Calculated properties

With r2SCAN, we obtain for monoclinic Ga2In6Ag [C2/m] a ρ of 7.20 g/cc.
With r2SCAN+rVV10, we obtain for an amorphous solid of 11.0% Si, 89.0% Te by atoms (remark: a learned potential made the glass) a mass density of 5.33 g/cc.
Calculations on monoclinic Ta3Te5 [C2/m] with r2SCAN yield a ρ of 8.84 g/cc, an energy relative to competing phases of 9 meV per atom, a cohesive energy of 4.82 eV/atom and a density of states at the Fermi level of 0.36 per eV per atom.
With r2SCAN+rVV10, we obtain for S0.5Se0.37Ge0.13 glass (remark: a learned potential made the glass) a mass density of 3.147 g/cc, an E of 11.6 GPa, a mean coordination number ⟨r⟩ of 2.26, a mean bond distance of 2.239 Å and an energy of formation ΔEf of -0.0370 eV/atom.
Calculations on Sc7Pt2Te2 [Imm2] with r2SCAN+rVV10 yield a ρ of 6.52 g/cc, an energy relative to competing phases of 2 meV per atom, a cohesive energy of 5.31 eV/atom and a density of states at the Fermi level of 0.74 per eV per atom.
Calculations on Te0.66Sb0.34 glass with r2SCAN+rVV10 (remark: a learned potential made the glass) yield a mass density of 5.92 g/cc.
With r2SCAN+rVV10, we obtain for Ta0.55Zr0.31Ti0.14O2.27 glass (remark: a learned potential made the glass) a mass density of 6.564 g/cc, an E of 100.829 GPa, a mean coordination of the cations of 5.791, a mean bond distance of 2.005 Å and an energy of formation ΔEf of -3.232 eV/atom.
With r2SCAN+rVV10, we obtain for Ag3PtSbTe4 [Pca21] a ρ of 8.25 g/cc, an energy relative to competing phases of 53 meV per atom, a cohesive energy of 3.32 eV/atom and a density of states at the Fermi level of 0.21 per eV per atom.
With r2SCAN, we obtain for orthorhombic CrTmGe [Imma] a ρ of 8.54 g/cc, an energy relative to competing phases of 54 meV per atom and a density of states at the Fermi level of 0.39 per eV per atom.
As measured, TiNi (phase not stated) has a density of 6.5 g/cm³. Calculations on trigonal nitinol (TiNi) [P31m] with PBEsol yield a ρ of 6.77 g/cc, an energy relative to competing phases of 30 meV per atom and a density of states at the Fermi level of 1.06 per eV per atom.
With r2SCAN+rVV10, we obtain for Ta0.57Zr0.43O2.29 glass (remark: a learned potential made the glass) a mass density of 6.982 g/cc, an E of 118.023 GPa, a mean coordination of the cations of 6.076, a mean bond distance of 2.042 Å and an energy of formation ΔEf of -3.271 eV/atom.
Calculations on La0.52Si0.48O1.74 glass with a learned potential yield a mass density of 4.632 g/cc, an atomic number density of 67.283 atoms/nm³ and an average cation CN of 5.729.
Calculations on tetragonal Ti29N30 [P4/m] with r2SCAN yield a ρ of 5.31 g/cc, a cohesive energy of 6.66 eV/atom and a density of states at the Fermi level of 0.35 per eV per atom.
Calculations on cubic SnCu2Li [Fm-3m] with r2SCAN yield a ρ of 7.21 g/cc, an energy relative to competing phases of 57 meV per atom, a cohesive energy of 3.30 eV/atom and a density of states at the Fermi level of 0.22 per eV per atom.
With HSE06, we obtain for CsRbLi2Br3Cl [Amm2] a ρ of 3.240 g/cc, a mean nearest-neighbour (NN) spacing of 2.751 Å, an a-axis length of 7.807 Å, a unit cell dimension b of 4.314 Å, a unit-cell parameter c of 15.44 Å and a mean bond length at the Br site for 2-fold coordination of 2.541 Å.
Calculations on Hf0.88Ta0.12O2.06 glass with r2SCAN+rVV10 (remark: a learned potential made the glass) yield a mass density of 9.312 g/cc, an E of 145.288 GPa, a mean coordination of the cations of 6.414, a mean bond distance of 2.095 Å and an energy of formation ΔEf of -3.631 eV/atom.